{"formula": "NaY2I2Cl", "sg": "I4/mmm, no. 139", "xc": "r2SCAN+rVV10", "cell volume (Z = 2) [Å³]": 369.5}
{"formula": "MgGeSSe", "sg": "R3m, no. 160", "xc": "PET-MAD-S 1.6 (machine-learned potential)", "cell volume (hexagonal axes) [Å³]": 247.2, "number of atoms in the cell": 12}
{"formula": "Ce2PuO6", "sg": "P-3m1, no. 164", "xc": "DFT (r2SCAN)", "cell volume [Å³]": 119.7, "number of formula units Z": 1, "volume per atom [Å³]": 13.30}
{"formula": "orthorhombic Bi2Se3", "sg": "Pnma, no. 62", "xc": "DFT (r2SCAN)", "cell volume [Å³]": 595.2, "number of formula units Z": 4}
{"formula": "Rb2HfTe3", "sg": "P21/c", "xc": "r2SCAN+rVV10", "cell volume [Å³]": 910.6, "number of atoms in the cell": 24}
{"formula": "Co2FeSn", "sg": "P4/mmm, no. 123", "xc": "hybrid DFT (HSE06)", "cell volume [Å³]": 54.38, "number of atoms in the cell": 4, "volume per atom [Å³]": 13.60}
{"formula": "Os2CdZn4Ga", "sg": "R-3m, no. 166", "xc": "RPBE", "cell volume (hexagonal axes, Z = 3) [Å³]": 370.2}
{"formula": "VHf2TaC4", "sg": "R-3m, no. 166", "xc": "DFT (PBEsol)", "cell volume (hexagonal axes) [Å³]": 263.6, "number of formula units Z": 3, "volume per atom [Å³]": 10.98}
{"formula": "Al6P3Sb2As", "sg": "C2, no. 5", "xc": "PET-OMAD-S (machine-learned potential)", "cell volume [Å³]": 563.0, "number of atoms in the cell": 24}
{"formula": "Pd8GaSb2", "sg": "C2/m", "xc": "DFT (r2SCAN)", "cell volume [Å³]": 359.5, "number of atoms in the cell": 22}
{"formula": "SrMg2As2", "sg": "Pnma, no. 62", "xc": "DFT (r2SCAN)", "cell volume (20 atoms) [Å³]": 500.4, "volume per atom [Å³]": 25.02}
{"formula": "Sc2ZrAs2Se2", "sg": "Pmmm, no. 47", "xc": "PET-OMat-S (machine-learned potential)", "cell volume [Å³]": 159.8, "number of atoms in the cell": 7}